{"formula": "antiferroelectric CNNa(111) surface", "case": "terminated by N over Na", "xc": "r²SCAN", "surface energy [J/m2]": 0.25}
{"formula": "Bi3Pb4(21-30) surface", "sg": "P6_3/m, No. 176", "xc": "r²SCAN+rVV10", "surface energy [J/m2]": 0.43}
{"formula": "half-Heusler MgCuBi", "sg": "F-43m", "case": "(100) surface", "xc": "GGA-PBEsol", "surface energy [J/m2]": 0.80}
{"formula": "SrMgAu", "sg": "Pnma", "case": "(001) surface, 13.4 Å film", "xc": "MS1", "remark": "doubtful: it includes the strain energy of another functional's geometry", "surface energy [J/m2]": 0.69}
{"formula": "Al2Hf3Nb(11-20) surface", "sg": "P-3m1, No. 164", "case": "9.5 Å film", "xc": "vdW-DF-cx", "remark": "doubtful: it includes the strain energy of another functional's geometry", "surface energy [J/m2]": 2.20}
{"formula": "Al2As4Ba2Sr(010) surface", "sg": "C2/m, No. 12", "case": "8.3 Å film", "xc": "HSE", "surface energy [J/m2]": 0.82}
{"formula": "B12LiY(100) surface", "sg": "Fm-3m, No. 225", "xc": "r²SCAN", "surface energy [J/m2]": 2.53}
{"formula": "U(P2S6)2", "sg": "I41/a", "case": "(101) surface, ending in 2 S over S and P", "xc": "r²SCAN+rVV10", "surface energy [J/m2]": 0.35}
{"formula": "In2N2Na(01-15) surface", "sg": "R-3m, No. 166", "xc": "r²SCAN+rVV10", "surface energy [J/m2]": 0.81}
{"formula": "AgCuHgSe4Si(110) surface", "sg": "I-4, No. 82", "xc": "r²SCAN", "surface energy [J/m2]": 0.42}
{"formula": "O7PdS2(001) surface", "sg": "P-4n2, No. 118", "xc": "r²SCAN+rVV10", "surface energy [J/m2]": 0.34}
{"formula": "Ge3Hf5(10-10) surface", "sg": "P6_3/mcm, No. 193", "xc": "r²SCAN", "surface energy [J/m2]": 1.90}